Ru5Zr2HfSi2 in P4/mbm | r2SCAN meta-GGA | volume per atom: 15.7 Å3/atom